## MnCoSi (I4mm), on the lattice of MnCoGe
PBEsol+DMFT results
largest lasting magnetic moment of any d shell in the paramagnetic regime: 2.361 Bohr magnetons
instantaneous d-shell moment (maximum over sites): 2.869 Bohr magnetons

## β-silver(I) telluride (P21/c)
r2SCAN+SOC results
remark: The undoped crystal's own electrons and holes change the coefficient by 10 μV/K or more up to 10²⁰ per cm³ at 300 K, up to 10²⁰ at 600 K and up to 10²⁰ at 900 K, and the second set's often at heavier doping and lower temperature too. Those values hang on the overlap, and on giving electrons and holes the same relaxation time. r2SCAN can close a real gap. HSE06 gives these bands a gap of 0.03 eV
smallest eigenvalue of the σ/τ tensor at zero doping and 300 K: 1.9 ×10¹⁸ per Ω m s
smallest eigenvalue of the σ/τ tensor at zero doping and 600 K: 3.8 ×10¹⁸ per Ω m s
smallest eigenvalue of the σ/τ tensor at zero doping and 900 K: 6.0 ×10¹⁸ per Ω m s